r2SCAN gives a (100) slab of Ti₂Mn₂CoIrSi₂ (space group P4̄m2) (outermost layer TiMnCoSi, subsurface TiMnIrSi) a work function φ of 4.39 eV.

r2SCAN predicts that a (311) slab of half-Heusler TaCoSn (space group F4̄3m) (outermost layer Co, subsurface Ta) has a work function φ of 3.74 eV.